Calculated properties

Crystal  Space group  Theory  Result
PdHF6  C2/m  vdW-DF  unit cell volume 203.4 Å³; number of formula units Z 2
Mo2GaC MAX phase  P63/mmc  TPSS  volume of the conventional unit cell (8 atoms) 105.8 Å³
Ir5La  P6/mmm  LAK  unit cell volume (Z = 1) 110.4 Å³
InMgNiPt  F-43m  PET-OMat-S (machine-learned potential)  conventional cell volume (16 atoms) 256.8 Å³; volume per atom 16.05 Å³
Rh2CoAl4  P4/mmm  MACE-MPA-0 (machine-learned potential)  unit cell volume 101.0 Å³; number of formula units Z 1; volume per atom 14.42 Å³
Cl6Cs2EuLi  Fm-3m  r2SCAN+rVV10  cell volume 1144 Å³; number of formula units Z 4
GeHfO3  P2_1/m  PET-OMat-S (machine-learned potential)  cell volume V (Z = 2) 137.8 Å³; volume per atom 13.78 Å³
SSeZr4  C2/m  PBEsol  unit-cell volume 490.9 Å³; number of formula units Z 4
CdNi2Tb2  P4/mbm  PBE  volume of the conventional unit cell (10 atoms) 200.8 Å³
Co2RhRu  Cm  PBE  unit-cell volume 99.40 Å³; number of formula units Z 2
ordered Sn0.5Si3.5Ge3C  Imm2  PBEsol  unit cell volume 601.3 Å³; number of atoms in the cell 32
TeS2  R-3m  HSE06+D3  unit cell volume (hexagonal axes, Z = 3) 227.3 Å³
KNO2Zr2  P6_3mc  PBEsol  conventional cell volume 158.0 Å³; number of atoms in the cell 12
Gd4Rh7Sb6  Im-3m  PBE+U  unit cell volume (Z = 2) 689.9 Å³
F6LiRb2Sc  Fm-3m  LDA  unit cell volume 532.0 Å³; number of formula units Z 4
CsO4Se  I4_1/amd  r2SCAN  cell volume V 482.7 Å³; number of atoms in the cell 24